Computed values

[r2SCAN meta-GGA] Sc2ZrIr3 (P4/mmm): plasma frequency = 4.94 eV, rms Fermi velocity = 6.32 ×10⁵ m/s, resistivity times mean free path = 13.7 ×10⁻¹⁶ Ω m², lowest plasma frequency = 3.22 eV, highest plasma frequency = 7.25 eV, resistivity times mean free path along best axis = 7.05 ×10⁻¹⁶ Ω m²